Crystal; Symmetry; Case; Functional; Result
γ-orthorhombic B; -; Mg on a lattice site; the study of a defect (r2SCAN, against HSE06's band edges); defect's formation energy in mid-gap, under the growth that favours it 4.01 eV
Sr3AlAs3; Cmce; C on As's site; the study of a defect (r2SCAN+rVV10, against HSE06's band edges); defect's formation energy in mid-gap, under the growth that favours it 1.80 eV
wurtzite GaN; -; Mg interstitial defect; the study of a defect (r2SCAN, against HSE06's band edges); "defect's formation energy in mid-gap, under the growth that favours it 2.96 eV; interstitial's formation energy in mid-gap, from its element 2.29 eV"
stannite Cu₂ZnSiTe₄; -; Mn interstitial defect; the study of a defect (r2SCAN+rVV10, against HSE06's band edges); "defect's formation energy in mid-gap, under the growth that favours it 1.94 eV; interstitial's formation energy in mid-gap, from its element 0.94 eV"
AgCuHgSiSe₄; I4̄, No. 82; H interstitial defect; the study of a defect (r2SCAN, against HSE06's band edges); defect's formation energy in mid-gap, under the growth that favours it 1.23 eV
wolframite-type ScTaO₄; -; Cr at the Sc position; the study of a defect (r2SCAN, against HSE06's band edges); "defect's formation energy in mid-gap, under the growth that favours it 0.09 eV; defect's formation energy in mid-gap on its cheapest site, under the growth that favours it 0.09 eV"
SiSe₂; P2₁/c, No. 14; Al at the Si position; the study of a defect (r2SCAN+rVV10, against HSE06's band edges, with one trapped carrier's self-interaction removed); defect's formation energy in mid-gap, under the growth that favours it -0.03 eV
CaSiN₂; I4̄2d, No. 122; B at the Si position; the study of a defect (r2SCAN, against HSE06's band edges); defect's formation energy in mid-gap, under the growth that favours it 1.89 eV
MgGa₂GeN₄; I4̄2m, No. 121; O interstitial defect; the study of a defect (r2SCAN, against HSE06's band edges); "defect's formation energy in mid-gap, under the growth that favours it 6.44 eV; interstitial's formation energy in mid-gap, from its element 1.37 eV"
c-Zr3N4; I-43d; interstitial Mn; the study of a defect (r2SCAN, against HSE06's band edges); defect's formation energy in mid-gap, under the growth that favours it 6.69 eV
perovskite SrHfS3; Pnma; Na on Sr's site; the study of a defect (r2SCAN, against HSE06's band edges); defect's formation energy in mid-gap, under the growth that favours it 0.64 eV
NiSi₆₄; R3̄m, No. 166; Ru at the Si position; the study of a defect (r2SCAN, against HSE06's band edges); defect's formation energy in mid-gap, under the growth that favours it 2.33 eV